Computed values

We ran HSE06 on the (10-10) face of Y3CuAl5 (space group P-62m) (12.0 Å film) (remark: doubtful) and found that its density of states within about 0.2 eV of the Fermi level is 0.337 states/eV per atom.
We ran WC on the (100) face of CaAuIn (space group Pnma) (14.6 Å film) and found that its density of states within about 0.2 eV of the Fermi level is 0.501 states/eV per atom.
When CaTiSb2 (space group R3m) is calculated with optB86b-vdW, the density of states within about 0.2 eV of the Fermi level is 0.465 states/eV per atom and the mean Fermi velocity is 3.647 10⁵ m/s.
When a (100) film of Ru4Ni3 (about 8 Å thick ({221} on the underlying cubic axes), with Ir for the outermost Ru) is calculated with HSE06, the density of states within about 0.2 eV of the Fermi level is 0.822 states/eV per atom.
We ran r2SCAN on GeSi5C2 (space group P3m1) and found that its density of states within about 0.2 eV of the Fermi level is 0.176 states/eV per atom.
When BaAl2Sn3 (space group P6/mmm) is calculated with r2SCAN (remark: doubtful), the density of states within about 0.2 eV of the Fermi level is 0.451 states/eV per atom.
When a film with its surfaces parallel to the (101) planes of TaRu5Si4 (about 9 Å thick (on the ordered crystal's own axes), with Mo for the outermost Ru) is calculated with r2SCAN, the density of states within about 0.2 eV of the Fermi level is 0.460 states/eV per atom.
When TmZnIn (space group P63/mmc) is calculated with PBEsol, the density of states within about 0.2 eV of the Fermi level is 3.358 states/eV per atom, the spin polarisation near the Fermi level is -86.18 % and the largest spin moment on one atom is 1.297 μB.
We ran r2SCAN-L on Ta2MoSe2Te4 (space group P3m1) and found that its density of states within about 0.2 eV of the Fermi level is 0.691 states/eV per atom.
When a film with its surfaces parallel to the (110) planes of ZrTe (zirconium monotelluride) (about 10 Å thick) is calculated with LDA, the density of states within about 0.2 eV of the Fermi level is 0.880 states/eV per atom.
We ran v2-sregTM on Ti5Al (space group Cmmm) (-0.8% biaxial strain in the (001) plane) (remark: doubtful: the average over energy may be far from the value at the Fermi level itself, and can even change the other way) and found that its density of states within about 0.2 eV of the Fermi level is 1.252 states/eV per atom.
When MgPt2Ga (space group I4/mmm) is calculated with MS2, the density of states within about 0.2 eV of the Fermi level is 0.206 states/eV per atom and the mean Fermi velocity is 10.99 10⁵ m/s.
When Ga3Al2AsBi4 (space group Imm2) is calculated with LDA, the density of states within about 0.2 eV of the Fermi level is 0.078 states/eV per atom.
We ran TM on a film with its surfaces parallel to the (001) planes of MoIr2 (about 11 Å thick ({0001} on the underlying hexagonal axes), with Rh for the outermost Ir) and found that its density of states within about 0.2 eV of the Fermi level is 0.981 states/eV per atom.
When Zr2Ag2Ga3Sn (space group Fmmm) is calculated with HISS, the density of states within about 0.2 eV of the Fermi level is 0.281 states/eV per atom.
We ran HSE03+SOC on Ta4C (space group I41/amd) (on the lattice of V4C) and found that its density of states within about 0.2 eV of the Fermi level is 0.445 states/eV per atom.
When CoPt3 (space group Pm-3m) is calculated with r2SCAN (remark: doubtful), the density of states within about 0.2 eV of the Fermi level is 0.770 states/eV per atom, the mean Fermi velocity is 4.235 10⁵ m/s and the spin polarisation near the Fermi level is -12.76 %.
We ran rev-vdW-DF2+U+SOC on YAuF6 (space group R-3) and found that its density of states within about 0.2 eV of the Fermi level is 0.955 states/eV per atom.
We ran rev-vdW-DF2 on ScAu2Sb (space group P4/mmm) and found that its density of states within about 0.2 eV of the Fermi level is 0.436 states/eV per atom and its mean Fermi velocity is 6.143 10⁵ m/s.
We ran r2SCAN+rVV10 on β-titanium tribromide (space group P63/mcm) (at 2 GPa) (remark: doubtful: the k-mesh, or the interpolation on it, may be too coarse) and found that its density of states within about 0.2 eV of the Fermi level is 0.678 states/eV per atom, its spin polarisation near the Fermi level is 55.10 % and its largest spin moment on one atom is 0.132 μB.
We ran HSE06 on δ-AuSn (space group P63/mmc) (+2% biaxial strain in the (0001) plane) and found that its density of states within about 0.2 eV of the Fermi level is 0.292 states/eV per atom, its mean Fermi velocity is 13.15 10⁵ m/s, its energy relative to the unstrained cell is 8.718 meV/atom and its mean in-plane stress, positive in tension is 2.978 GPa.
When the (100) face of Ag2Cu7 (space group C2/m) (10.4 Å film) is calculated with PBEsol, the density of states within about 0.2 eV of the Fermi level is 0.297 states/eV per atom.
We ran r2SCAN-L on Mg4CuGa (space group I422) (+2.4% biaxial strain in the (110) plane, other dimensions held) and found that its density of states within about 0.2 eV of the Fermi level is 0.359 states/eV per atom.
When LaNi2Ge2 (space group I4/mmm) is calculated with r2SCAN+SOC, the density of states within about 0.2 eV of the Fermi level is 0.789 states/eV per atom.
We ran PBEsol on L12 Ag3Mg (space group Pm-3m) and found that its density of states within about 0.2 eV of the Fermi level is 0.285 states/eV per atom.
We ran r2SCAN+SOC on La2Sc2Ge2N (space group I4/mmm) and found that its density of states within about 0.2 eV of the Fermi level is 0.815 states/eV per atom.
When CsCl-type PtAl is calculated with LDA, the density of states within about 0.2 eV of the Fermi level is 0.338 states/eV per atom and the mean Fermi velocity is 9.399 10⁵ m/s.
We ran r2SCAN on NbV2SiC4 (space group P3m1) and found that its density of states within about 0.2 eV of the Fermi level is 0.581 states/eV per atom.
When C15 LaPt2 (space group Fd-3m) is calculated with PBEsol+SOC, the density of states within about 0.2 eV of the Fermi level is 0.410 states/eV per atom.
We ran M11-L on Ag2Zn (space group I4/mmm) (+2.4% biaxial strain in the (100) plane) and found that its density of states within about 0.2 eV of the Fermi level is 0.290 states/eV per atom and its mean Fermi velocity is 11.38 10⁵ m/s.
We ran r2SCAN on PdCuAsO (space group P4/nmm) (+1.5% biaxial strain in the (001) plane) and found that its density of states within about 0.2 eV of the Fermi level is 0.521 states/eV per atom and its mean in-plane stress, positive in tension is 3.200 GPa.
When Ta8Pb (space group I4/mmm) is calculated with MS-B86bl, the density of states within about 0.2 eV of the Fermi level is 0.988 states/eV per atom.